Calculated properties

VSbO2 (#12) | r2SCAN+U | sizes of spin moments (with spin-orbit coupling, V) 1.69 μB | net spin moment (with spin-orbit coupling) 2.14 μB per formula unit
Mn4Pd7Au (P-1) | DFT-r2SCAN | sizes of spin moments (with spin-orbit coupling, Mn) 4.14 μB